{"compound": "C2H9BKN", "space_group": "P21/c, No. 14", "system": "vacant N site, in equilibrium with the host's decomposition products", "method": "r2SCAN+rVV10 with HSE06 band edges", "E_form at the VBM (q = +1) [eV]": -0.91, "E_form at the VBM (q = 0) [eV]": 0.51, "E_form at the VBM (q = -1) [eV]": 3.80}
{"compound": "Cs2CaCdP2", "space_group": "P-4m2", "method": "r2SCAN+rVV10", "m_e* in the ab plane [m₀]": 0.21, "c-axis electron effective mass [m₀]": 0.56}
{"compound": "CaBi2TiO6", "space_group": "R3, No. 146", "system": "8 GPa", "method": "r2SCAN", "mean atomic volume [A^3/atom]": 13.1}
{"compound": "MgInAl2", "space_group": "P4mm, No. 99", "method": "r2SCAN", "mean atomic volume [A^3/atom]": 19.6}
{"compound": "SrAg2Zn", "space_group": "R-3m, No. 166", "method": "r2SCAN", "mean atomic volume [A^3/atom]": 24.3}
{"compound": "CoGeTe3", "space_group": "R-3, No. 148", "method": "r2SCAN+rVV10", "electron band mass [m₀]": 0.43}
{"compound": "rock-salt rubidium bromide", "measured": "zone-centre LO phonon = 127 cm⁻¹ (infrared reflectivity oscillator fit)", "method": "r2SCAN and r2SCAN+rVV10", "highest polar LO phonon frequency [cm-1]": 130}
{"compound": "Ca2AuSb", "space_group": "P4/mmm, No. 123", "method": "r2SCAN+rVV10", "unsigned quadrupole coupling constant (QCC) of Sb [MHz]": 87.8, "highest Sb NQR frequency [MHz]": 26.3}
{"compound": "LaCaNi4In2", "space_group": "P-6m2, No. 187", "method": "HSE06", "E_f [eV per atom]": -0.31}
{"compound": "WSiO5", "space_group": "C2/c", "method": "r2SCAN shifted to the HSE06 gap", "n(589 nm) for E ⊥ bc": 2.10, "index of refraction for b-polarized light (589 nm)": 2.10, "RI at 589 nm (along c)": 2.29}
{"compound": "Ba0.371Sr0.629O2", "space_group": "I4/mmm, No. 139", "system": "random solid solution", "method": "r2SCAN", "E_f [eV per atom]": -2.08}
{"compound": "PbAs2S4", "space_group": "R-3m", "method": "rev-vdW-DF2", "harmonic mean of the directional hole effective masses [m₀]": 1.372, "Hill shear modulus [GPa]": 27.54, "Young's modulus (Voigt–Reuss–Hill average) [GPa]": 68.05, "c11 [GPa]": 103.0, "c12 [GPa]": 32.90}